compound & space group & method & remark & highest optical phonon frequency at Γ [cm^-1] \\
\hline
MgBeSi2P4 & #82 & DFT-r2SCAN & without LO-TO splitting & 519 \\
CaIn3 & Pm-3m & DFT (LDA) & without LO-TO splitting & 194 \\